DFT results

formula  space group  method  result
NpOBr2  Cm  r²SCAN+rVV10  electron mass (along a) 4.5 m_e; electron mass (along b) 6.0 m_e
Rb2ScGaBr6 (rubidium scandium gallium bromide)  R-3  r²SCAN+rVV10  electron mass (in the ab plane) 1.9 m_e; electron mass (along c) 2.4 m_e
CaBiCuS3 (calcium bismuth copper sulfide)  P21/m  r2SCAN  electron mass (along b) 0.29 m_e; electron mass (at 8° from the normal to the bc plane) 1.3 m_e; electron mass (at 8° from c) 3.3 m_e
Ag3RhCl6  P21/c  r2SCAN  electron mass (along b) 1.3 m_e; electron mass (at 8° from the normal to the bc plane) 2.0 m_e; electron mass (at 8° from c) 4.0 m_e